DFT results

tetragonal Ta2Pd (P4/nmm), under +2.25% shear between [001] and [100] by PBEsol+DMFT -> electronic heat capacity coefficient γ 5.577 mJ/(mol K²)
tetragonal Ba2CoAuN (P4/mmm), +1% biaxial strain parallel to (001), zero out-of-plane strain by PBEsol+DMFT -> electronic heat capacity coefficient γ 38.555 mJ/(mol K²)
tetragonal Hf2Ir2CoNiAl2 (P-4m2) by PBEsol+DMFT -> electronic heat capacity coefficient γ 22.416 mJ/(mol K²)
rhombohedral perovskite LaCuO3, -1% (0001) biaxial strain by PBEsol+DMFT -> electronic heat capacity coefficient γ 3.590 mJ/(mol K²)
RuCo2Ag (P3m1), (11-20) surface, 5.3 Å film by PBEsol+DMFT -> electronic heat capacity coefficient γ 106.16 mJ/(mol K²)
orthorhombic Cr3CN (Cmcm) by PBEsol+DMFT -> electronic heat capacity coefficient γ 15.790 mJ/(mol K²)
tetragonal Ti2Ag3 (100) surface (P4/nmm), d_slab = 5.0 Å by PBEsol+DMFT -> electronic heat capacity coefficient γ 29.785 mJ/(mol K²)
orthorhombic Co5PdNi6 (Cmmm) by PBEsol+DMFT -> electronic heat capacity coefficient γ 307.2 mJ/(mol K²)
Co2Pt2PdNi (P4mm), +1.5% biaxial strain in the (001) plane by PBEsol+DMFT -> electronic heat capacity coefficient γ 116.46 mJ/(mol K²)
A15 Nb3Au by PBEsol+DMFT -> electronic heat capacity coefficient γ 20.748 mJ/(mol K²); vs experimental value: Sommerfeld coefficient = 22.84 mJ/(mol K²) (A15)
Ti2GaN (P63/mmc) by PBEsol+DMFT -> electronic heat capacity coefficient γ 4.876 mJ/(mol K²)
trigonal CoAu3In4 (P-3m1) by PBEsol+DMFT -> electronic heat capacity coefficient γ 13.472 mJ/(mol K²)
tetragonal CoNiCu (I4mm) by PBEsol+DMFT -> electronic heat capacity coefficient γ 56.58 mJ/(mol K²)
monoclinic La4NiPt3Si4 (C2), P = 1.5 GPa by PBEsol+DMFT -> electronic heat capacity coefficient γ 20.04 mJ/(mol K²)
PtNi2In4 (R-3m) by PBEsol+DMFT -> electronic heat capacity coefficient γ 10.472 mJ/(mol K²)
D019 Fe3Ga, +3% (0001) biaxial strain by PBEsol+DMFT -> electronic heat capacity coefficient γ 104.92 mJ/(mol K²)